Calculated properties

Calculations on HfWN2 (P-6m2) with LAK yield a unit cell volume (Z = 1) of 44.60 Å³.